Calculated properties

MnCuZn₂ (Pmmm); PBEsol+DMFT (remark: doubtful: the cells may differ in a second way, such as a distortion that only some of them made, so their differences needn't come from the stated change); largest paramagnetic-state d-shell local moment at long times 2.713 μB; max. d-shell μ_inst 3.053 μB
Pt3Ni2Au (P4/mmm), at 5 GPa; PBEsol+DMFT; largest paramagnetic-state d-shell local moment at long times 0.341 μB; max. d-shell μ_inst 1.058 μB; quasiparticle mass renormalization 1.509
(100)-oriented Ti₂NiAs surface (P2₁/m), film 9.3 angstroms in thickness; PBEsol+DMFT; largest paramagnetic-state d-shell local moment at long times 0.272 μB; max. d-shell μ_inst 1.643 μB; quasiparticle mass renormalization 1.264
(100)-oriented Cr₂As surface (P4/nmm), film 10.5 angstroms in thickness; PBEsol+DMFT; largest paramagnetic-state d-shell local moment at long times 3.947 μB; max. d-shell μ_inst 4.097 μB